First-principles data

r2SCAN predicts that Co2In2Si3 in P-3m1, No. 164 has a conventional cell volume (77 atoms) of 1239 Å³ and a volume per atom of 16.09 Å³. PBEsol predicts that B2NP in Pmn21 has a unit cell volume of 68.36 Å³ and a number of atoms in the cell of 8. HSE06 predicts that beta-HgO2 has a unit cell volume (12 atoms) of 191.0 Å³. Tersoff (force field) predicts that SiGe in I212121 has a cell volume V (16 atoms) of 340.4 Å³. PET-OMat-S (machine-learned potential) predicts that Ni4BSi in P4/mmm, No. 123 has a unit cell volume of 65.58 Å³, a number of atoms in the cell of 6 and a volume per atom of 10.93 Å³. r2SCAN gives Ba2MgN2 in Ibam, No. 72 a unit-cell volume (Z = 4) of 389.0 Å³. PET-OMAD-S (machine-learned potential) predicts that Ag2ClI in I-42d, No. 122 has a cell volume of 470.9 Å³ and a number of atoms in the cell of 16. PET-OMat-S (machine-learned potential) predicts that ZrV6N7 in R-3 has a unit cell volume (hexagonal axes) of 393.3 Å³ and a number of atoms in the cell of 42. SevenNet-l3i5 (machine-learned potential) gives La3LuO6 in Pm, No. 6 a unit cell volume of 161.5 Å³ and a number of formula units Z of 1. r2SCAN predicts that Mn6Cu3Ga in C2, No. 5 has a unit cell volume (Z = 4) of 551.2 Å³. r2SCAN predicts that Na4O(CO3) in P1, No. 1 has a unit cell volume of 126.6 Å³, a number of atoms in the cell of 9 and a volume per atom of 14.07 Å³. r2SCANh gives Ba2PbTiO5 in P4mm, No. 99 a cell volume (Z = 1) of 140.7 Å³. r2SCAN predicts that CoNiB in Fmmm, No. 69 has a conventional cell volume (Z = 8) of 206.1 Å³. SevenNet-l3i5+D3(BJ) (machine-learned potential) gives C8H19AlCl2N2 in P2_1, No. 4 a unit cell volume of 594.3 Å³ and a number of formula units Z of 2. r2SCAN gives Y3NiSb3 in P4/nmm, No. 129 a unit cell volume (14 atoms) of 365.8 Å³ and a volume per atom of 26.13 Å³. LDA gives MgHg2ZnS4 in I-42m, No. 121 a conventional cell volume of 360.2 Å³ and a number of formula units Z of 2. r2SCAN predicts that TeSeO6 in R-3, No. 148 has a cell volume V (hexagonal axes, Z = 3) of 250.7 Å³ and a volume per atom of 10.44 Å³. r2SCAN gives NbPtAg4 in P2/m a volume of the conventional unit cell (Z = 1) of 101.4 Å³. r2SCAN+U predicts that MnVSbO6 in P21/c has a cell volume of 399.2 Å³ and a number of formula units Z of 4. r2SCAN+rVV10 gives HgTe2 in P3_221, No. 154 a volume of the conventional unit cell (9 atoms) of 289.5 Å³. PBEsol predicts that CdZn3Sn2O8 in R-3m, No. 166 has a cell volume (hexagonal axes) of 507.3 Å³ and a number of formula units Z of 3. r2SCAN gives NaAg3Ru4O12 in R-3m, No. 166 a conventional cell volume (hexagonal axes, Z = 3) of 772.2 Å³. PET-OMAD-S (machine-learned potential) gives In2GaP2Sb in P3m1 a conventional cell volume (12 atoms) of 315.9 Å³ and a volume per atom of 26.33 Å³. LDA gives SiBr4 in I-42m, No. 121 a unit cell volume (10 atoms) of 302.6 Å³ and a volume per atom of 30.26 Å³. PBEsol gives Ag2GeS3 in Cmc2_1, No. 36 a unit cell volume of 517.2 Å³ and a number of atoms in the cell of 24. r2SCAN predicts that YNb6Sn6 in P6/mmm, No. 191 has a unit-cell volume (13 atoms) of 278.1 Å³. r2SCAN predicts that Ti2V4MoWC4 in Cm, No. 8 has a volume of the conventional unit cell of 280.7 Å³, a number of atoms in the cell of 24 and a volume per atom of 11.70 Å³. r2SCAN+SOC predicts that Y5CS5 in C2/m, No. 12 has a cell volume of 486.8 Å³, a number of formula units Z of 2 and a volume per atom of 22.13 Å³. MACE-MPA-0 (machine-learned potential) gives FeCo3Ni in P21/m a unit cell volume (10 atoms) of 111.7 Å³. r2SCAN predicts that Ti4Ni2O in Fd-3m, No. 227 has a volume of the unit cell (112 atoms) of 1436 Å³. r2SCAN predicts that KScSn2O6 in Amm2, No. 38 has a unit cell volume (Z = 2) of 265.6 Å³ and a volume per atom of 13.28 Å³. r2SCAN+D3(BJ) gives RbCs2Bi in Fm-3m, No. 225 a volume of the unit cell of 785.2 Å³ and a number of formula units Z of 4.